Calculated properties

At the r2SCAN+U level, K2 Np1 O4 Sr1 (space group P2/m) shows a net moment of 0.38 μB/atom.
At the PET-OMat-S (machine-learned potential) level, Hf3 Sc1 Zr2 (space group P6̄2m) shows a shear modulus (Hill average) of 55.59 GPa, a Young's modulus (Hill average) of 139.4 GPa, an elastic constant C11 of 169.7 GPa, an elastic constant C12 of 49.00 GPa, an elastic constant C13 of 56.00 GPa and an elastic constant C33 of 188.5 GPa.
According to DFT-r2SCAN, CeB2C (space group R-3m) (remark: metallic, and in good metals electrons carry most of the heat) has a bulk over shear modulus of 1.25, a longitudinal sound speed of 7.30 km/s, a transverse sound speed of 4.54 km/s, a mean sound speed of 5.00 km/s, a Debye temperature of 652 K and a minimum lattice thermal conductivity of 1.7 W/(m K).
At the DFT-r2SCAN level, ScMn4Ga8 (space group I4/mmm) shows a site moments (Sc) of -0.17 μB and a site moments (Mn) of 2.74 μB.
According to r2SCAN+rVV10 with HSE06 band edges, P-site O in CuPt-ordered In₂AsP has a transition level above valence band (+1/0) of 0.79 eV and a transition level below conduction band (+1/0) of 0.04 eV.
According to optB86b-vdW, a slab cut parallel to the (010) plane of Ni1 Pt5 (about 12 Å thick) has a density of states within about 0.2 eV of the Fermi level of 1.651 states/eV per atom, a spin polarisation near the Fermi level of -31.98 % and a largest spin moment on one atom of 0.722 μB.
At the rVV10 level, a nanosheet of Mo1 Te4 Zr1 (space group Cm) (1 layer) shows a cleavage energy of 0.49 J/m2.
At the DFT-r2SCAN level, Au1 Sc5 Se4 (space group I4/m) (remark: metallic, and in good metals electrons carry most of the heat) shows a bulk over shear modulus of 1.74, a longitudinal sound speed of 4.97 km/s, a transverse sound speed of 2.84 km/s, a mean sound speed of 3.15 km/s, a Debye temperature of 341 K and a minimum lattice thermal conductivity of 0.78 W/(m K).
According to r2SCAN+U, iron uranate (space group Pca2₁) has a rms displacement at 298 K (O, a) of 0.087 Å, a rms displacement at 298 K (O, b) of 0.091 Å and a rms displacement at 298 K (O, c) of 0.091 Å.
According to DFT-r2SCAN, TaFe2B2 (space group I4/mmm) has a bulk modulus of 243 GPa.
According to DFT-r2SCAN, Ba4AgAu3 (space group Pm) has an elastic constant (C46) of 0.4 GPa.
At the HSE06 + spin-orbit coupling level, the AlP₀.₂₅Sb₀.₇₅/In₀.₂₅Ga₀.₇₅Sb heterojunction on a (110) GaSb substrate shows an electron barrier from the first layer into the second of -0.249 eV, a hole barrier from the first layer into the second of -0.635 eV, a calculated first layer's gap of 1.31 eV and a calculated second layer's gap of 0.428 eV.
According to r2SCAN with HSE06 band edges, Ta-site W in N3 Sr2 Ta1 (space group Cmc2₁) (remark: further charges may be stable) has a transition level above valence band (+1/0) of 2.65 eV.
At the DFT-HSE06 level, a N–vacancy defect pair (N_B–Vac_B) in h-boron nitride (remark: N_B–v_B(+3) can rearrange into a lower defect; a lower state of N_B–v_B(+3) may be missing; N_B–v_B(+3) may not be converged; N_B(+2) may not be converged; v_B can rearrange into a lower defect) shows a binding energy (positive if they attract) (Fermi level at the valence band's top) of 3.98 eV.
At the optB88-vdW level, Zr-site Sn (next to 2 C and 4 N) in C1 Hf1 N1 Zr1 (space group P4mm) (1 in 12) (remark: doubtful: it includes the strain energy of another functional's geometry) shows a substitution energy of 6.76 eV.
According to DFT-r2SCAN, Ir5 Na1 P3 (space group P4/nmm) has a shear modulus of 76 GPa and a Young's modulus of 195 GPa.
At the r2SCAN + spin-orbit coupling level, holes in Bi1 O6 Pd1 Sb1 (space group P3̄1c) (remark: The undoped crystal's own electrons and holes change the coefficient by 10 μV/K or more up to 10¹⁸ per cm³ at 900 K, and the second set's often at heavier doping and lower temperature too. Those values hang on the gap, and on giving electrons and holes the same relaxation time. r2SCAN usually makes a gap too narrow. HSE06 gives these bands a gap of 2.10 eV) shows a highest power factor over relaxation time (300 K) of 21 ×10¹⁰ W/(m K² s), a highest power factor over relaxation time (600 K) of 32 ×10¹⁰ W/(m K² s) and a highest power factor over relaxation time (900 K) of 37 ×10¹⁰ W/(m K² s).
According to r2SCAN+rVV10, RePCl9 (space group P-1) has a mean on site force constant (Re) of 326 N/m, a mean on site force constant (P) of 498 N/m and a mean on site force constant (Cl) of 120 N/m.
According to r2SCAN+rVV10, SnSe(010) (Cmcm) on top of cubic YN(100) has a work of separation of 0.64 J/m², a shortest distance across of 2.21 Å and an interface dipole of 0.90 eV.
According to DFT-r2SCAN, CaVMnP2 (space group I-4m2) has a field gradient Vzz (P) of -1.75 ×10²¹ V/m² and a field gradient's asymmetry (P) of 0.50.
At the r2SCAN + spin-orbit coupling level, holes in LaInTe2 (space group Amm2) (remark: The undoped crystal's own electrons and holes change the coefficient by 10 μV/K or more up to 10¹⁹ per cm³ at 600 K and up to 10²⁰ at 900 K, and the second set's often at heavier doping and lower temperature too. Those values, of which some even have their sign reversed, hang on the gap, and on giving electrons and holes the same relaxation time. r2SCAN usually makes a gap too narrow. HSE06 gives these bands a gap of 0.41 eV) shows a highest power factor over relaxation time (300 K) of 7.3 ×10¹⁰ W/(m K² s), a highest power factor over relaxation time (600 K) of 26 ×10¹⁰ W/(m K² s) and a highest power factor over relaxation time (900 K) of 51 ×10¹⁰ W/(m K² s).
According to DFT-r2SCAN, LiMg3Ag (space group Cmcm) has an energy of formation of -0.16 eV/atom.
At the DFT-PBEsol level, Sc substituting for Al in C11b Cr2Al (space group I4/mmm) (1 in 9) shows a density of states within about 0.4 eV of the Fermi level of 0.797 states/eV per atom.
At the r2SCAN+U level, Ruddlesden-Popper Sr₄Fe₃O₁₀ shows a bulk modulus of 145 GPa.